At the DFT-r2SCAN level, In<sub>2</sub>Mg (I4/mmm, no. 139) shows a unit cell volume (6 atoms) of 143.2 Å³.

At the r2SCAN+rVV10 level, ZnTi<sub>2</sub>Zr<sub>3</sub>Sb<sub>3</sub> (P6<sub>3</sub>/mcm, no. 193) shows a unit cell volume (18 atoms) of 352.1 Å³ and a volume per atom of 19.56 Å³.